Computed values

Compound & Symmetry & Method & Standard entropy at 298.15 K [J/(mol K)] & expt. \\
\hline
YZrB4 & P6/mmm & PET-OMAD-S (machine-learned potential) & 82.68 & - \\
HfSeH₂ & R3m & DFT-PBEsol & 69.12 & - \\
SrSO₄ & I4₁/amd & PET-OMAD-S (machine-learned potential) & 117.84 & SrSO4 (Pnma): standard entropy 117 J/(mol K) (298 K) \\
Ca₃STe₂ & P-3m1 & DFT-PBEsol & 219.90 & - \\